DFT results

Task: estimate the r²SCAN+rVV10 result for antiperovskite La3SnN.
Answer: 5d-projected electron count per La site in the occupied bands 1.9, mean energy of the filled lanthanum 5d states measured from the Fermi level -2.06 eV, 4f-projected electron count per La site in the occupied bands 0.2, mean energy of the filled lanthanum 4f states measured from the Fermi level -2.01 eV, 5s-projected electron count per Sn site in the occupied bands 1.4 and mean energy of the filled tin 5s states measured from the Fermi level -7.29 eV

Task: estimate the r²SCAN shifted to the HSE06 gap result for tetragonal ThPaSbN2 [#107].
Answer: calculated absorption edge offset above Eg 0.06 eV, direct absorption onset at α = 10 μm⁻¹ 0.91 eV, coefficient of direct absorption for 589 nm light 32 per μm and ideal solar conversion efficiency of a 0.5 micron thick PV cell without phonon-assisted absorption 20.0 %

Task: estimate the r²SCAN result for Na3Ca3GaP4 [P63mc].
Answer: vib. free energy (50 K) 34 meV per atom, vib. free energy (100 K) 31 meV per atom, vib. free energy (200 K) 14 meV per atom, vib. free energy (298 K) -13 meV per atom, vib. free energy (600 K) -139 meV per atom and vib. free energy (1000 K) -365 meV per atom

Q: What does r²SCAN give for orthorhombic BaNi2Al [#62]?
A: The net magnetic moment μ is 0.00 Bohr magnetons per atom.